We ran SevenNet-0 (machine-learned potential) on CuCaGe (space group P63/mmc, No. 194) (remark: doubtful: it relaxed to a cell whose proportions differ from the given one's by over 8%) and found that its cell volume (Z = 2) is 126.3 Å³.

When IrCuRb2Cl6 (space group P-3m1, No. 164) is calculated with r²SCAN+rVV10, the cell volume is 243.7 Å³ and the number of formula units Z is 1.

We ran r²SCAN+D4 on α-bismuth selenide and found that its cell volume (hexagonal axes, 15 atoms) is 440.6 Å³.

When BeIrFe2 (space group Imma, No. 74) is calculated with revTPSS, the cell volume is 179.5 Å³ and the number of formula units Z is 4.